Simulation summary

At the r2SCAN+rVV10 level, Ag2Au5V (space group I4/mmm, #139) shows a lowest zone-center optical phonon frequency (negative if imaginary) of -59.46 1/cm.
At the MACE-MPA-0 (machine-learned potential) level, Pb2In (space group I4/mmm, #139) shows a lowest zone-center optical phonon frequency (negative if imaginary) of 29.84 1/cm.
According to PET-OMAD-S (machine-learned potential), TlMgSb (space group P4/nmm, #129) has a lowest zone-center optical phonon frequency (negative if imaginary) of 41.27 1/cm.
At the MACE-MPA-0 (machine-learned potential) level, AlCoMn2 (space group F-43m, #216) (-0.5% [001] uniaxial strain) shows a lowest zone-center optical phonon frequency (negative if imaginary) of 165.3 1/cm.
According to r2SCAN, AlB3P2As2 (space group P3m1, #156) ((0001) biaxial strain, ε∥ = +2%, ε⊥ = 0) has a lowest zone-center optical phonon frequency (negative if imaginary) of 77.31 1/cm.
According to PBEsol, BaAg2GeS2Te2 (space group C2) has a lowest zone-center optical phonon frequency (negative if imaginary) of -42.07 1/cm.
At the PET-OMat-S+D3(BJ) (machine-learned potential) level, ordered In0.5Ga0.5S (space group R3m, #160) (-0.5% [0001] uniaxial strain) shows a lowest zone-center optical phonon frequency (negative if imaginary) of 21.30 1/cm.
At the EAM (force field) level, Mo4Ti3 (space group R-3m, #166) shows a lowest zone-center optical phonon frequency (negative if imaginary) of 149.9 1/cm.